First-principles data

## triclinic PtSi3P2 (P1)
r2SCAN+rVV10 results
net moment per formula unit: 0.00 μB

## Cs2ZnPb (P42/m)
HSE06 results
net moment per formula unit: 0.00 μB

## orthorhombic Ti3O3N2 (Cmcm)
r2SCAN+rVV10 results
net moment per formula unit: 0.00 μB

## rhombohedral PbGe3Te4 (R3m)
r2SCAN results
net moment per formula unit: 0.00 μB

## TiWC2 (P4/mmm)
PBEsol results
net moment per formula unit: 0.00 μB

## triclinic BaSeS (P-1)
r2SCAN+rVV10 results
net moment per formula unit: 0.00 μB

## tetragonal Zn2SnGeSb4 (I-4)
r2SCAN results
net moment per formula unit: 0.00 μB

## tetragonal K3Co2Cl7 (I4/mmm)
HSE06 results
remark: another spin order may be lower
net moment per formula unit: 6.0 μB

## orthorhombic BaYAgTe3 (Cmcm)
r2SCAN results
net moment per formula unit: 0.00 μB

## tetragonal VWCo2Sb2 (P-4m2)
TM results
remark: another spin order may be lower
net moment per formula unit: 2.95 μB

## orthorhombic Y3Mg5 (Cmmm)
r2SCAN results
net moment per formula unit: 0.00 μB

## tetragonal Y2Sc3Ni3 (P4mm)
r2SCAN results
net moment per formula unit: 0.00 μB

## monoclinic BiCrBr6 (C2)
LAK results
net moment per formula unit: 3.00 μB

## NiAsO4 (I41md)
PBEsol results
net moment per formula unit: 0.96 μB

## Cu3Mg2O5 (Cmmm)
r2SCAN+U results
net moment per formula unit: 0.00 μB

## cubic Ca2NiMoO6 (Fm-3m)
PBE+U results
net moment per formula unit: 0.00 μB

## trigonal W2VSe4Te2 (P3m1)
rev-vdW-DF2 results
net moment per formula unit: 0.95 μB

## tetragonal Cs4CuO4 (P42/nmc)
r2SCAN results
net moment per formula unit: 3.00 μB

## orthorhombic TiAlSi (Cmcm)
r2SCAN results
net moment per formula unit: 0.00 μB

## monoclinic ThSnCl8 (C2)
r2SCAN+rVV10 results
net moment per formula unit: 0.00 μB

## orthorhombic SrMnOF4 (Imma)
r2SCAN+U results
net moment per formula unit: 0.00 μB

## FeCoB2 (Pmc21)
PBE results
remark: other calculations of this phase find no net moment
net moment per formula unit: 1.09 μB

## cubic MnNi2Al (Fm-3m)
AM05 results
net moment per formula unit: 4.06 μB

## cubic AgSbS2 (Fd-3m)
r2SCAN results
net moment per formula unit: 0.00 μB